[MACE-MPA-0 (machine-learned potential)] hexagonal AgCuY₂O₄ in P6̄m2: volume of the conventional unit cell = 132.4 Å³, number of atoms in the cell = 8, volume per atom = 16.56 Å³
[WC] cubic BiSnSrNaO₆ in F4̄3m: conventional cell volume (Z = 4) = 576.0 Å³
[r2SCAN] hexagonal Bi₅Ni₃K in P6/mmm: conventional cell volume (9 atoms) = 242.5 Å³
[PET-OMat-S (machine-learned potential)] PbSi5Ge6 in C222: unit-cell volume = 562.6 Å³, number of atoms in the cell = 24
[r²SCAN+rVV10] rhombohedral ReSn₁₅Te₁₆ in R3m: cell volume V (hexagonal axes, Z = 3) = 2977 Å³
[rev-vdW-DF2] PbI4 in P-43m: conventional cell volume = 215.3 Å³, number of formula units Z = 1, volume per atom = 43.05 Å³
[r2SCAN] trigonal Au₃RbSe₂ in P3̄m1: unit-cell volume (Z = 1) = 177.9 Å³
[optB88-vdW] trigonal ordered CuGaS₀.₅Se₁.₅ in P3m1: cell volume V = 178.8 Å³, number of atoms in the cell = 8